DFT results

Sn3S13 (space group Cm) by the RPA on formation and cohesion (on PBEsol's orbitals) → cohesive energy in the random-phase approximation 3.01 eV per atom
ZnTe by DFT-LDA → harmonic average of the effective mass of holes over crystal directions 0.169 m₀; vs experiment: hole mass 0.68 m_e
Pd2Be6B (space group Fm-3m) by r2SCAN meta-GGA → D_calc 5.39 g/cm3, decomposition energy ΔEd (compound minus competing phases) 269 meV per atom, cohesive energy Ec 4.20 eV per atom, N(EF) 0.18 per eV per atom
NaNi3AlO5 (space group P2/m) by r2SCAN meta-GGA → D_calc 5.48 g/cm3, decomposition energy ΔEd (compound minus competing phases) 48 meV per atom, cohesive energy Ec 5.06 eV per atom